CoV2O4 [I41/amd] by PBE+U -> unit cell volume 313.3 Å³, number of atoms in the cell 28
VW2C2 [R-3m] by r2SCAN meta-GGA -> volume of the unit cell (hexagonal axes, Z = 3) 165.6 Å³
Mo<sub>2</sub>B<sub>3</sub> [Imm2, No. 44] by AM05 -> unit cell volume 95.12 Å³, number of atoms in the cell 10, volume per atom 9.512 Å³
PtCuAl [I4mm] by DFT (PBEsol) -> unit-cell volume (6 atoms) 80.53 Å³